1. Cd₂PdCuP₂ (P-6m2): DFT (r2SCAN) frequency of the lowest Γ-point optical mode (negative values denote imaginary frequencies) -81.01 cm⁻¹
2. Rb₄GaI₅ (I4): DFT (PBEsol) frequency of the lowest Γ-point optical mode (negative values denote imaginary frequencies) 29.00 cm⁻¹, direction-averaged optical dielectric constant 3.390, direction-averaged n(0) 1.841, Δn (ne − no) -0.019
3. LiAgGa₂Te₄ (I-4), uniaxial [110] strain of +3.6%, laterally clamped: DFT (PBEsol) frequency of the lowest Γ-point optical mode (negative values denote imaginary frequencies) 37.30 cm⁻¹
4. NiSi (nickel monosilicide) (Pmmn), under +1.5% shear between [010] and [100]: PET-MAD-S 1.6 (machine-learned potential) frequency of the lowest Γ-point optical mode (negative values denote imaginary frequencies) 178.0 cm⁻¹
5. AgInAt4 (I-4), +1.6% biaxial strain in the (001) plane: DFT (r2SCAN) frequency of the lowest Γ-point optical mode (negative values denote imaginary frequencies) 20.50 cm⁻¹, direction-averaged optical dielectric constant 4.873, direction-averaged n(0) 2.207
6. Nb₅Ni (P4/mmm): DFT (PBEsol) frequency of the lowest Γ-point optical mode (negative values denote imaginary frequencies) 67.89 cm⁻¹
7. TiMoS₄ (R3m): r2SCAN+D3(BJ) frequency of the lowest Γ-point optical mode (negative values denote imaginary frequencies) 33.53 cm⁻¹
8. Rb₂ScAgCl₆ (Fm-3m): DFT (PBEsol) frequency of the lowest Γ-point optical mode (negative values denote imaginary frequencies) -39.35 cm⁻¹
9. CaZn₃SeTe₃ (R3m), +0.8% equibiaxial strain in (0001): DFT (PBEsol) frequency of the lowest Γ-point optical mode (negative values denote imaginary frequencies) 19.22 cm⁻¹
10. Ir₄Ru₅ (I4/mmm): PET-OMat-S (machine-learned potential) frequency of the lowest Γ-point optical mode (negative values denote imaginary frequencies) 70.38 cm⁻¹
11. FeGe2 (I4/mcm), +2.4% biaxial strain in the (110) plane: SevenNet-0 (machine-learned potential) frequency of the lowest Γ-point optical mode (negative values denote imaginary frequencies) -43.12 cm⁻¹
12. AlSbSe₃ (C2/m), at the lattice parameters of AlAsSe₃: rVV10 frequency of the lowest Γ-point optical mode (negative values denote imaginary frequencies) 40.35 cm⁻¹
13. Ir₃Zn₄ (R-3m): hybrid DFT (HSE06) frequency of the lowest Γ-point optical mode (negative values denote imaginary frequencies) 71.01 cm⁻¹
14. In3P2Sb (Cm): DFT (r2SCAN) frequency of the lowest Γ-point optical mode (negative values denote imaginary frequencies) 36.60 cm⁻¹
15. ReTe₂ (rhenium ditelluride) (P6₃/mmc): optB88-vdW frequency of the lowest Γ-point optical mode (negative values denote imaginary frequencies) 15.01 cm⁻¹
16. Ga₂Te₂BrI (Cm): optPBE-vdW frequency of the lowest Γ-point optical mode (negative values denote imaginary frequencies) 30.85 cm⁻¹